Calculated properties

Calculations on GeSi₃O₈ [Immm] with PBEsol yield a unit cell volume of 197.9 Å³, a number of formula units Z of 2 and a volume per atom of 8.246 Å³. Calculations on β-cristobalite-type GeO2 [I-42d] with PBEsol yield a unit cell volume (12 atoms) of 193.4 Å³. Calculations on NaPd₄ [I4/m] with r2SCAN yield a unit cell volume (Z = 2) of 155.1 Å³. With PBEsol, we obtain for smithsonite (zinc carbonate) a unit cell volume (hexagonal axes, Z = 6) of 280.5 Å³.